Computed values

compound, space group, theory, remark, result
Ca5Mo4O20As, "I4_1/a, #88", r²SCAN+U, -, density ρ 4.22 g/cm^3; E_compound − E_competing phases 40 meV atom⁻¹; density of states at the Fermi energy 0.31 per eV per atom
AuTaHf2, "P4/mmm, #123", r2SCAN, elastically unstable, elastic modulus c11 149 GPa; elastic modulus c12 181 GPa; elastic modulus c13 143 GPa; elastic modulus c33 125 GPa; elastic modulus c44 82.7 GPa; elastic modulus c66 51.5 GPa
C6H12CaO14P2, "P-1, #2", r²SCAN+rVV10 and r²SCAN, -, electron Fröhlich coupling constant 7.92; average ħω_LO 56 meV
K2Rb2F5, "Cmce, #64", HSE06, -, calculated smallest valence-to-conduction band separation at the same k-point 0.09 eV
Pd(111) on MgTiO3(10−14) (ilmenite structure), -, r²SCAN+rVV10 with HSE06 band edges, -, n-type Schottky barrier 1.68 eV
"amorphous Si–Sc–O (30.5 at.% Si, 3.4 at.% Sc and 66.1 at.% O)", -, a learned potential, -, density ρ 2.290 g/cm^3; number density 66.718 atoms/nm³; coordination number averaged over all cations 4.105
V9Cu15O32, "C2/m, #12", r2SCAN, -, formation energy -1.7 eV atom⁻¹
SrFe2P2O8, "P2_1/c, #14", HSE06, -, calculated bandgap 4.0 eV